DFT results

Q: What does r2SCAN+rVV10 with HSE06 band edges give for the Sb₂TeSe₂(0001)/Ba₂SnO₄(001) heterojunction?
A: The conduction band offset ΔE_c (positive if lower in Ba₂SnO₄) is -3.45 eV.

In the lab, the interface of Ge with AlAs shows a conduction band offset of 0.55 eV (AlAs's edge is the higher, 300 K).
Task: estimate the HSE06 result for the Ge(110)/AlAs(110) heterojunction (remark: this method missed its lab check).
Answer: conduction band offset ΔE_c (positive if lower in AlAs) -0.07 eV

Task: estimate the r2SCAN+rVV10 result for the InP(110)/BeTe(110) heterojunction (remark: this method missed its lab check).
Answer: conduction band offset ΔE_c (positive if lower in BeTe) -1.17 eV

Q: What does r2SCAN+rVV10 with dielectric-dependent hybrid r2SCAN band edges give for the LiF(100)/Ge(100) heterojunction (remark: this method missed its lab check)?
A: The conduction band offset ΔE_c (positive if lower in Ge) is 6.72 eV.

Q: What does r2SCAN+rVV10 with HSE06 band edges give for the Ba₄Ta₂O₉(0001)/Sb₂TeSe₂(0001) heterojunction?
A: The conduction band offset ΔE_c (positive if lower in Sb₂TeSe₂) is 5.12 eV.

Task: estimate the r2SCAN+rVV10 with HSE06 band edges result for the Sb₂TeSe₂(0001)/CuAlTe₂(110) heterojunction.
Answer: conduction band offset ΔE_c (positive if lower in CuAlTe₂) -1.79 eV

Q: What does r2SCAN+rVV10 give for the cubic CdSe(110)/AlSb(110) heterojunction (remark: this method missed its lab check)?
A: The conduction band offset ΔE_c (positive if lower in AlSb) is -1.43 eV.

Q: What does HSE06 give for the AlAs(110)/BeTe(110) heterojunction (remark: this method missed its lab check)?
A: The conduction band offset ΔE_c (positive if lower in BeTe) is -0.70 eV.